Pb3Sb2Te6 (P2/m); hybrid DFT (HSE06); theoretical smallest direct gap 0.71 eV
Ti2WNiSi4 (Pm), +2.4% biaxial strain in the (001) plane, other dimensions held; PET-OMat-S (machine-learned potential); strain energy E$_{s}$ 18.27 meV/atom; half-trace of the in-plane stress tensor (compression negative) 8.172 GPa
rock-salt ScS (Fm-3m), +2% biaxial strain in the (111) plane; PET-MAD-S 1.6 (machine-learned potential); wavenumber of the lowest-lying optical phonon at the Brillouin zone centre (negative if imaginary) 307.7 cm⁻¹
AgBiK$_{2}$ (Cmcm, #63); r2SCAN+rVV10; net spin moment 0.0 μ_B/atom
Ra2SrHf3O9 (P21/c); DFT (r2SCAN); crystal density 9.24 g/cm^3; decomposition energy ΔE$_{d}$ (compound minus competing phases) 11 meV/atom; cohesion energy 6.88 eV atom⁻¹
Li2Ga3 (R-3m); DFT (r2SCAN); crystal density 4.62 g/cm^3; cohesion energy 2.53 eV atom⁻¹; DOS at the Fermi level 0.27 per eV per atom
O$_{3}$PbTe (R3c, #161); hybrid DFT (HSE06); theoretical smallest direct gap 2.85 eV
BiO$_{2}$Rb (C2/c, #15); hybrid DFT (HSE06); theoretical smallest direct gap 3.05 eV